Simulation summary

LiAs3 in C2/m was studied in DFT (PBEsol), where its conventional cell volume (8 atoms) equals 150.7 Å³. Within DFT (r2SCAN), Sr2H3I in P-3m1 is found to have a conventional cell volume (6 atoms) of 119.3 Å³. InGaPAs in Pmc21 was studied in DFT (r2SCAN), where its conventional cell volume equals 193.2 Å³, its number of formula units Z equals 2 and its volume per atom equals 24.15 Å³. Within MACE-MPA-0+D3(BJ) (machine-learned potential), Ca3YNP2 in Immm is found to have a conventional cell volume of 301.7 Å³ and a number of atoms in the cell of 14.